DFT results

Ni6CoHf2 in C2/m, no. 12 by r²SCAN → unit-cell volume 225.0 Å³, number of formula units Z 2, volume per atom 12.50 Å³
PtLi2Sr in Cmcm, no. 63 by HSE06 → unit-cell volume 367.0 Å³, number of atoms in the cell 16
Bi2Mg5NiO9 in Aem2 by r²SCAN+U → unit-cell volume 786.1 Å³, number of formula units Z 4, volume per atom 11.56 Å³
MgSrBaF6 in P-31c, no. 163 by r²SCAN → unit-cell volume (Z = 2) 316.3 Å³
Cu2HgPbSe2Te2 in C2 by PBEsol → unit-cell volume (16 atoms) 440.9 Å³, volume per atom 27.55 Å³
AcSbS in P4/nmm by r²SCAN+rVV10 → unit-cell volume 170.6 Å³, number of formula units Z 2
PtZn3 in I4/mmm by N12 → unit-cell volume (8 atoms) 111.5 Å³, volume per atom 13.94 Å³
Ag2CuZr in I-4m2, no. 119 by r²SCAN+SOC → unit-cell volume (Z = 2) 135.7 Å³, volume per atom 16.96 Å³
chalcopyrite BeCN2 in I-42d, no. 122 by r²SCAN → unit-cell volume 97.60 Å³, number of atoms in the cell 16
AlInCu2O4 in C2/m, no. 12 by SevenNet-0 (machine-learned potential) → unit-cell volume 196.2 Å³, number of formula units Z 2, volume per atom 12.27 Å³
Mn6NbGe6 in P6/mmm, no. 191 by r²SCAN → unit-cell volume (Z = 1) 180.8 Å³
AmAl2Te4 in P4/nbm, no. 125 by r²SCAN+rVV10 → unit-cell volume 443.7 Å³, number of atoms in the cell 14
ZrHfN2 in P-6m2, no. 187 by PBEsol → unit-cell volume 46.33 Å³, number of formula units Z 1, volume per atom 11.58 Å³
Y2KF7 in Cmmm, no. 65 by r²SCAN → unit-cell volume 338.7 Å³, number of formula units Z 2
D019 Co3Mo in P6_3/mmc, no. 194 by PET-OMat-S (machine-learned potential) → unit-cell volume 91.49 Å³, number of formula units Z 2, volume per atom 11.44 Å³
InCdLiTe2Se in P1, no. 1 by r²SCAN+D4 → unit-cell volume (Z = 1) 186.1 Å³